DFT results

Within r2SCAN, tetragonal NiRhAl$_{2}$ (P4/mmm) is found to have a ħω_p of 6.06 eV, a Fermi velocity v$_{F}$ (rms) of 5.91 ×10⁵ m/s, a ρλ of 8.56 ×10⁻¹⁶ Ω m², a lowest Drude plasma frequency of 4.68 eV, a largest intraband plasma frequency of 6.64 eV and an electrical resistivity times electron mean free path (ρ·λ) for transport along the best axis of 6.97 ×10⁻¹⁶ Ω m². orthorhombic Rh$_{2}$CrSi (Cmcm) was studied in r2SCAN, where its ħω_p equals 2.48 eV, its Fermi velocity v$_{F}$ (rms) equals 2.65 ×10⁵ m/s, its ρλ equals 22.9 ×10⁻¹⁶ Ω m², its lowest Drude plasma frequency equals 2.00 eV, its largest intraband plasma frequency equals 2.79 eV and its electrical resistivity times electron mean free path (ρ·λ) for transport along the best axis equals 18.4 ×10⁻¹⁶ Ω m². tetragonal Rh$_{2}$MnGa (P4/mmm) was studied in r2SCAN, where its ħω_p equals 3.28 eV, its Fermi velocity v$_{F}$ (rms) equals 3.85 ×10⁵ m/s, its ρλ equals 19.1 ×10⁻¹⁶ Ω m², its lowest Drude plasma frequency equals 2.74 eV, its largest intraband plasma frequency equals 4.15 eV and its electrical resistivity times electron mean free path (ρ·λ) for transport along the best axis equals 12.0 ×10⁻¹⁶ Ω m². Within r2SCAN, PdPt14As (Amm2) is found to have a ħω_p of 6.26 eV, a Fermi velocity v$_{F}$ (rms) of 4.67 ×10⁵ m/s, a ρλ of 6.44 ×10⁻¹⁶ Ω m², a lowest Drude plasma frequency of 5.65 eV, a largest intraband plasma frequency of 6.58 eV and an electrical resistivity times electron mean free path (ρ·λ) for transport along the best axis of 5.92 ×10⁻¹⁶ Ω m². Within r2SCAN, hexagonal PdAg$_{2}$F (P-6m2) is found to have a ħω_p of 4.19 eV, a Fermi velocity v$_{F}$ (rms) of 5.68 ×10⁵ m/s, a ρλ of 18.3 ×10⁻¹⁶ Ω m², a lowest Drude plasma frequency of 1.83 eV, a largest intraband plasma frequency of 4.97 eV and an electrical resistivity times electron mean free path (ρ·λ) for transport along the best axis of 13.2 ×10⁻¹⁶ Ω m². monoclinic Ca$_{2}$LaNi$_{4}$In$_{2}$ (C2/m) was studied in r2SCAN, where its ħω_p equals 3.53 eV, its Fermi velocity v$_{F}$ (rms) equals 4.04 ×10⁵ m/s, its ρλ equals 17.1 ×10⁻¹⁶ Ω m², its lowest Drude plasma frequency equals 2.48 eV, its largest intraband plasma frequency equals 4.56 eV and its electrical resistivity times electron mean free path (ρ·λ) for transport along the best axis equals 11.0 ×10⁻¹⁶ Ω m². orthorhombic AgAu$_{2}$GeSe$_{4}$ (I222) was studied in r2SCAN+rVV10, where its ħω_p equals 1.63 eV, its Fermi velocity v$_{F}$ (rms) equals 1.85 ×10⁵ m/s, its ρλ equals 36.4 ×10⁻¹⁶ Ω m², its lowest Drude plasma frequency equals 1.58 eV, its largest intraband plasma frequency equals 1.68 eV and its electrical resistivity times electron mean free path (ρ·λ) for transport along the best axis equals 32.9 ×10⁻¹⁶ Ω m². hexagonal LaAgSn (P-6m2) was studied in r2SCAN, where its ħω_p equals 3.26 eV, its Fermi velocity v$_{F}$ (rms) equals 3.88 ×10⁵ m/s, its ρλ equals 20.1 ×10⁻¹⁶ Ω m², its lowest Drude plasma frequency equals 2.54 eV, its largest intraband plasma frequency equals 4.36 eV and its electrical resistivity times electron mean free path (ρ·λ) for transport along the best axis equals 10.7 ×10⁻¹⁶ Ω m².